compound	symmetry	system	functional	remark	highest Γ-point phonon frequency [cm⁻¹]
WRh2Al	#139	-	DFT-PBEsol	without LO-TO splitting	317
Hf2Sn	I4/mcm	-	DFT (LDA)	without LO-TO splitting	270
Y2Se3	#70	using the Y2S3 cell parameters	MACE-MPA-0 (machine-learned potential)	without LO-TO splitting	230
Sc3PTe2	#139	-	DFT-PBEsol	without LO-TO splitting	411